First-principles data

We ran r2SCAN on Ag5Au5In (P-1) and found that its resistivity times mean free path along worst axis is 18.2 ×10⁻¹⁶ Ω m².

When orthorhombic Ni7Pr2P4 (Pmn21, orthorhombic) is calculated with r2SCAN, the resistivity times mean free path along worst axis is 52.9 ×10⁻¹⁶ Ω m².